DFT results

AgZn₅Al₄ in C2/m, #12; r²SCAN; density of states at the Fermi level: 0.29 per eV per atom